formula & symmetry & method & calculated band gap [eV] \\
\hline
Au₄Mg₂Ba₃ & C2/m, monoclinic & DFT (r2SCAN) & 0.0 \\
CuHg2GaTe4 & P-42m & hybrid DFT (HSE06) & 0.5 \\